Calculated properties

- AlB$_3$P$_4$ (space group Imm2, No. 44): GFN1-xTB (tight binding) volume of the unit cell 300.7 Å³, number of formula units Z 2
- AuCoNbY (space group Amm2, No. 38): PBEsol cell volume (Z = 2) 145.5 Å³, volume per atom 18.19 Å³
- Zn$_2$Ca$_3$Sr (space group P4mm, No. 99): r2SCAN unit cell volume 192.0 Å³, number of formula units Z 1, volume per atom 32.00 Å³
- Co$_3$WMo$_2$V$_3$Ti$_3$ (space group Imm2, No. 44): SevenNet-0 (machine-learned potential) unit cell volume (Z = 2) 334.6 Å³
- IrMo$_3$ (space group Pm$\bar{3}$n, No. 223): r2SCAN unit cell volume (Z = 2) 122.6 Å³
- BaHfSe3 (space group Pnma): r2SCAN conventional cell volume (20 atoms) 560.2 Å³
- Sn$_3$As$_4$ (space group P$\bar{4}$3m, No. 215): r2SCAN+rVV10 unit-cell volume 192.8 Å³, number of atoms in the cell 7
- K4ZnP2 (potassium zinc phosphide) (space group R-3m): PBEsol+D3(BJ) cell volume V (hexagonal axes) 656.6 Å³, number of formula units Z 3
- CdI2-type SiS2 (space group P-3m1): MACE-MPA-0+D3(BJ) (machine-learned potential) cell volume V (Z = 1) 54.41 Å³
- BaCa3O4 (space group Pm-3m): HSE06 unit cell volume (8 atoms) 128.7 Å³
- Ga$_2$IrBa (space group P6$_3$/mmc, No. 194): r2SCAN unit cell volume (Z = 2) 189.1 Å³, volume per atom 23.64 Å³
- InNiTh (space group P$\bar{6}$2m, No. 189): r2SCAN cell volume (9 atoms) 192.9 Å³, volume per atom 21.43 Å³
- Al$_3$Ni$_2$Co (space group P2$_1$/m, No. 11): PET-OMat-S (machine-learned potential) unit-cell volume (12 atoms) 142.9 Å³
- LiAl (space group Pm-3m): r2SCAN conventional cell volume 30.56 Å³, number of formula units Z 1
- alpha-CO (space group P2$_1$3, No. 198): vdW-DF3-opt2 cell volume (Z = 4) 160.5 Å³
- TeO2 (space group P212121): PBEsol cell volume 179.2 Å³, number of formula units Z 4, volume per atom 14.93 Å³